Computed values

At the r²SCAN level, CuLiRb<sub>2</sub>Cl<sub>6</sub> [Fm-3m, cubic] shows a unit cell volume of 961.6 Å³ and a number of atoms in the cell of 40.

According to GGA-PBEsol, BNbO<sub>4</sub> [I4<sub>1</sub>/amd, tetragonal] has a cell volume of 211.9 Å³ and a number of atoms in the cell of 24.

At the r²SCAN level, As<sub>2</sub>Te<sub>2</sub>S [R-3m, rhombohedral] shows a unit-cell volume (hexagonal axes) of 400.1 Å³ and a number of atoms in the cell of 15.

At the r²SCAN level, AlCdS<sub>2</sub>Cl [P2/m, monoclinic] shows a unit cell volume (Z = 1) of 114.5 Å³.